compound	space group	functional	remark	result
Ba3Ge2N2	P2_1/m	r2SCAN+rVV10	-	stiffness coefficient c11 85.4 GPa; stiffness coefficient c12 27.0 GPa; stiffness coefficient c13 30.2 GPa; stiffness coefficient c22 76.1 GPa; stiffness coefficient c23 24.1 GPa; stiffness coefficient c33 101 GPa
YZnF5	C2/c	r²SCAN	-	stiffness coefficient c11 210 GPa; stiffness coefficient c12 49.7 GPa; stiffness coefficient c13 72.5 GPa; stiffness coefficient c22 141 GPa; stiffness coefficient c23 76.0 GPa; stiffness coefficient c33 138 GPa
LiFe(AsO4)(OH)	P-1	r2SCAN+U	-	stiffness coefficient c24 -6.1 GPa; stiffness coefficient c25 -3.1 GPa; stiffness coefficient c26 -1.3 GPa; stiffness coefficient c34 4.3 GPa; stiffness coefficient c35 8.8 GPa; stiffness coefficient c36 1.5 GPa
C26H16N8O2	P-1	r2SCAN+rVV10	-	stiffness coefficient c45 1.1 GPa; stiffness coefficient c46 0.2 GPa; stiffness coefficient c56 5.8 GPa
PtTe5	Cmmm	r2SCAN+rVV10	elastically unstable	stiffness coefficient c44 -7.2 GPa; stiffness coefficient c55 11.7 GPa; stiffness coefficient c66 22.9 GPa
Ag2VO2(AsO4)	P-1	r²SCAN	-	stiffness coefficient c24 -12.1 GPa; stiffness coefficient c25 7.8 GPa; stiffness coefficient c26 -8.5 GPa; stiffness coefficient c34 -5.5 GPa; stiffness coefficient c35 11.3 GPa; stiffness coefficient c36 -12.4 GPa
La4Ir2Te	R-3m	r2SCAN+rVV10	-	stiffness coefficient c11 93.3 GPa; stiffness coefficient c12 34.4 GPa; stiffness coefficient c13 27.1 GPa; stiffness coefficient c33 49.0 GPa; stiffness coefficient c44 18.9 GPa; stiffness coefficient c14 8.6 GPa
sulvanite Cu3NbSe4	P-43m	r²SCAN	-	stiffness coefficient c11 82.6 GPa; stiffness coefficient c12 16.2 GPa; stiffness coefficient c44 20.5 GPa